V$_{4}$Na$_{3}$O$_{12}$ (P1, no. 1) / DFT-r2SCAN / mean atomic volume: 13 Å³/atom